Y3RhCu3 in C2/m / r2SCAN meta-GGA / interband contribution to ε2 at 3 eV: 10 / interband contribution to ε2 at 5 eV: 5.6
ScMgAl in P6_3/mmc / r2SCAN meta-GGA / interband contribution to ε2 at 0.5 eV: 36 / interband contribution to ε2 at 0.75 eV: 29 / interband contribution to ε2 at 1 eV: 27 / interband contribution to ε2 at 1.25 eV: 33 / interband contribution to ε2 at 1.5 eV: 29 / interband contribution to ε2 at 2 eV: 23
Y3RuZn2 in Cmmm / r2SCAN meta-GGA / interband contribution to ε2 at 3 eV: 11 / interband contribution to ε2 at 5 eV: 8.5
HfZr3Cu4 in Cm / r2SCAN meta-GGA / interband contribution to ε2 at 0.5 eV: 96 / interband contribution to ε2 at 0.75 eV: 59 / interband contribution to ε2 at 1 eV: 45 / interband contribution to ε2 at 1.25 eV: 36 / interband contribution to ε2 at 1.5 eV: 30 / interband contribution to ε2 at 2 eV: 18
PrMn2Si2 in I4/mmm / r2SCAN meta-GGA / interband contribution to ε2 at 3 eV: 13 / interband contribution to ε2 at 5 eV: 11
ZrTiAl4 in F-43m / r2SCAN meta-GGA / interband contribution to ε2 at 3 eV: 16 / interband contribution to ε2 at 5 eV: 13
YTe (yttrium monotelluride) in P6_3/mmc / r²SCAN+rVV10 / interband contribution to ε2 at 3 eV: 2.9 / interband contribution to ε2 at 5 eV: 8.2
La3Ni8Zn3 in Immm / r2SCAN meta-GGA / interband contribution to ε2 at 0.5 eV: 79 / interband contribution to ε2 at 0.75 eV: 40 / interband contribution to ε2 at 1 eV: 36 / interband contribution to ε2 at 1.25 eV: 32 / interband contribution to ε2 at 1.5 eV: 24 / interband contribution to ε2 at 2 eV: 22
LaPd6In in P4/mmm / r2SCAN meta-GGA / interband contribution to ε2 at 3 eV: 15 / interband contribution to ε2 at 5 eV: 7.8
Zr12TaIn3 in P4/mmm / r2SCAN meta-GGA / interband contribution to ε2 at 3 eV: 14 / interband contribution to ε2 at 5 eV: 7.3
Zr2CN in P4/mmm / r2SCAN meta-GGA / interband contribution to ε2 at 0.5 eV: 23 / interband contribution to ε2 at 0.75 eV: 17 / interband contribution to ε2 at 1 eV: 11 / interband contribution to ε2 at 1.25 eV: 6.2 / interband contribution to ε2 at 1.5 eV: 4.2 / interband contribution to ε2 at 2 eV: 3.5
Y6Pd2Ga in Immm / r2SCAN meta-GGA / interband contribution to ε2 at 0.5 eV: 62 / interband contribution to ε2 at 0.75 eV: 50 / interband contribution to ε2 at 1 eV: 34 / interband contribution to ε2 at 1.25 eV: 30 / interband contribution to ε2 at 1.5 eV: 27 / interband contribution to ε2 at 2 eV: 16